Computed values

DFT-PBE run on LiNbO3-type LiTaO3 finished: cell volume (hexagonal axes) = 327.6 Å³, number of formula units Z = 6
PET-MAD-S 1.6 (machine-learned potential) run on CsNaMgPb (Ama2) finished: cell volume = 681.4 Å³, number of atoms in the cell = 16